DFT results

| formula | symmetry | functional | quasiparticle weight at the valence band maximum | quasiparticle residue at the bottom of the conduction band |
|---|---|---|---|---|
| La2O2(SO4) | C2/c | GW (G₀W₀@r2SCAN) | 0.77 | 0.80 |
| BaLaCuO₂(BO₃) | P4bm | GW (G₀W₀@r2SCAN) | 0.71 | 0.68 |
| La₂Mn₂O₃Se₂ | I4/mmm | GW (G₀W₀@r2SCAN) | 0.72 | 0.75 |
| BaNi₂(PO₄)₂ | R-3 | GW (G₀W₀@r2SCAN) | 0.73 | 0.69 |
| AgMgInSe₃ | Cm | GW (G₀W₀@r2SCAN) | 0.76 | 0.80 |